First-principles data

LaGeSi (space group Cmcm) was studied in DFT (PBE), where its net magnetic moment equals 0.00 μB/formula unit.